Calculated properties

compound  symmetry  case  experiment  functional  result
FeLi2Br4  Cmmm, No. 65  -  -  r2SCAN+U shifted to the HSE06 gap  direct absorption at 589 nm 0.00 per μm
Hf4Ru3Zn  Pmmm  -  -  r2SCAN  electrons per atom (filled shells, Hf 5d) 3.0; band centre from the Fermi level (filled shells, Hf 5d) -2.81 eV; electrons per atom (filled shells, Ru 4d) 7.4; band centre from the Fermi level (filled shells, Ru 4d) -2.86 eV; electrons per atom (filled shells, Zn 3d) 9.9; band centre from the Fermi level (filled shells, Zn 3d) -7.66 eV
IrSiS  P2_1, No. 4  -  -  r2SCAN  elastic constant (C11) 337 GPa; elastic constant (C12) 83.6 GPa; elastic constant (C13) 95.1 GPa; elastic constant (C22) 377 GPa; elastic constant (C23) 84.1 GPa; elastic constant (C33) 356 GPa
γ-titanium aluminide  P4/mmm, No. 123  -  -  PET-OMat-S (machine-learned potential)  volume 16.2 Å³/atom
CoNbSi  F-43m, No. 216  -  -  LDA  volume 14.1 Å³/atom
iron mononitride (FeN)  Pmmn, No. 59  -  -  r2SCAN  electron density of states mass 3.5 m_e; effective density of conduction states at 300 K 1.7e+20 per cm³; distance to the next conduction band of its spin 0.00 eV; hole mass 1.4 m_e; hole density of states mass 2.5 m_e; effective density of valence states at 300 K 9.9e+19 per cm³
HgAg4Si2S7  Cc, No. 9  -  -  r2SCAN  elastic constant (C44) 15.0 GPa; elastic constant (C55) 15.2 GPa; elastic constant (C66) 11.5 GPa; elastic constant (C15) 6.6 GPa; elastic constant (C25) 1.7 GPa; elastic constant (C35) 4.5 GPa
V2ZnSe4  C2/m, No. 12  (001) biaxial strain, ε = +1%  -  r2SCAN  density of states within about 0.2 eV of the Fermi level 0.429 states/eV per atom; energy relative to the unstrained cell 1.626 meV/atom; mean in-plane stress, positive in tension 1.428 GPa
SnHf3CN  P-3m1, No. 164  -  -  r2SCAN  reflectance (450 nm) 50 %; reflectance (550 nm) 56 %; reflectance (633 nm) 59 %; reflectance (650 nm) 60 %
GaSiO3  C2/c  (100) surface  -  r2SCAN  surface semilocal ionisation energy 5.57 eV; surface semilocal electron affinity 2.04 eV
K2Li3Br5  C2/m  (010) surface, 6.3 Å film  -  r2SCAN  surface energy 0.26 J/m2
InFe7N2  Fm-3m, No. 225  -  -  r2SCAN  energy of formation 0.00 eV/atom
AlWO4  Cmmm, No. 65  ε = -4.5% along [001], all other strain components zero  -  HSE06  lowest optical phonon at the zone centre (negative if imaginary) 137.1 cm⁻¹
BiMnO4  I41md  -  -  r2SCAN+U  mean Bader charge (Bi) 2.57 e; mean Bader charge (Mn) 1.90 e; mean Bader charge (O) -1.12 e
orthorhombic antimony triselenide  -  antisite selenium on the antimony sublattice (SeSb), Wyckoff site 4c, atomic coordinates 0.03, 0.25, 0.17  -  HSE06  transition level above valence band (+1/-1) 0.54 eV; transition level below conduction band (+1/-1) 0.90 eV
TiSc4O4  I4/m, No. 87  constrained to the Sc4TiN4 lattice  -  r2SCAN  mean distance to the nearest neighbour 2.213 Å; mean distance from the O site to its 6 nearest neighbours 2.230 Å
NaSr2SO9SeH  P3_121, No. 152  -  -  r2SCAN  energy of formation -1.97 eV/atom
TlCu2S2  I4/mmm  -  -  r2SCAN  resistivity times mean free path along worst axis 53.7 ×10⁻¹⁶ Ω m²
Nb4SnSiC2  P-6m2  -  -  r2SCAN  resistivity times mean free path along worst axis 37.8 ×10⁻¹⁶ Ω m²
Cu5Au6  Immm  -  -  r2SCAN  shear modulus 22.5 GPa; Young's modulus 64.2 GPa; Poisson ratio 0.42; density 14.8 g/cm³; hydrostatic bulk modulus 141 GPa; universal anisotropy index 8.4
Ga3In2As3S3  Pmm2, No. 25  T = 600 K  -  r2SCAN+rVV10  cubic forces at classical thermal displacements percent of harmonic 25; four phonon percent of heat carrying phonons scattering 38; tunnelling percent of conductivity 8
Nd2Te5  Cmcm, No. 63  -  -  r2SCAN+rVV10  mean Bader basin volume (Nd) 20.5 Å³; mean Bader basin volume (Te) 35.3 Å³
vanadium dioxide (VO2)  Pmma, No. 51  -  VO2 (P21/c): density = 4.65 g/cm³  r2SCAN+U  energy above hull 8 meV/atom; density 4.66 g/cm³
C14H11N3O2  P-1  -  -  HSE06  calculated band gap 2.94 eV